Crystal	Space group	Method	Result
As1 Ga2 N1	R3m	PBE	cell volume (hexagonal axes) 208.6 Å³; number of formula units Z 3; volume per atom 17.38 Å³
As2 S8 Ti1 Zn1	C2	r²SCAN+D3(BJ)	unit cell volume 535.9 Å³; number of atoms in the cell 24
As1 Ga2 In4 P5	P3m1	PBEsol	volume of the conventional unit cell (Z = 1) 288.7 Å³; volume per atom 24.06 Å³
C1 Ga2 Ti6	Fm-3m	MACE-MPA-0 (machine-learned potential)	unit cell volume 540.5 Å³; number of formula units Z 4; volume per atom 15.01 Å³
K3 O2 S1	P3	PBE	unit cell volume 278.3 Å³; number of atoms in the cell 12; volume per atom 23.19 Å³
Ga1 In1 N2	P3m1	PBEsol	unit-cell volume (4 atoms) 53.41 Å³
Be1 Hg6 Mg1 S8	F-43m	r2SCAN	unit cell volume 1529 Å³; number of atoms in the cell 64
Br6 Cs1 Pb1 Sb1	P312	MACE-MPA-0 (machine-learned potential)	cell volume V (Z = 1) 424.2 Å³